Computed values

At the r²SCAN level, hexagonal dihafnium silicide (P6̄2m) shows a calculated band gap of 0.00 eV.

According to HSE06, Sn3As2Te6 (P-3) has a calculated band gap of 0.00 eV.

At the HSE06 level, monoclinic MnBi₄S₇ (C2/m) shows a calculated band gap of 1.61 eV.

At the r2SCAN+rVV10 level, cubic LuRbCs₂Cl₆ (Fm3̄m) shows a calculated band gap of 5.75 eV.

At the HSE06 level, rhombohedral ordered Rb₀.₅Li₀.₅BeBr₃ (R3̄) shows a calculated band gap of 6.03 eV.

According to HSE06, rhombohedral Ho₃DyRb₄Se₈ (R3̄m) (remark: 4f levels left out) has a calculated band gap of 2.71 eV.

At the HSE06 level, rhombohedral PtBa₂Se (R3̄m) shows a calculated band gap of 2.05 eV.

At the HSE06 level, hübnerite (manganese tungstate) shows a calculated band gap of 3.36 eV.